Within PBEsol, monoclinic GeSi₅C₅Sn (space group Cm, No. 8) is found to have a unit cell volume of 304.1 Å³ and a number of formula units Z of 2. Within PBEsol, NaO (space group P42/mnm) is found to have a unit cell volume of 120.8 Å³ and a number of atoms in the cell of 8. KScBr4 (space group P21/c) was studied in HSE06, where its unit cell volume (24 atoms) equals 849.4 Å³ and its volume per atom equals 35.39 Å³. Within BLYP+D3(BJ), cubic BN (space group F4̄3m, No. 216) is found to have a unit cell volume of 48.12 Å³, a number of formula units Z of 4 and a volume per atom of 6.015 Å³.